Formula & Space group & System & Method & Fraction of antisite defects at 1000 K (ML potential cluster expansion) [%] & E_ord (MLIP-CE) [meV atom⁻¹] \\
\hline
Th3Be2Si3H & P-62m & pair: Be Si & PET-MAD, in a cluster expansion on structures that the potential relaxed and DFT didn't & 0.0 & 140 \\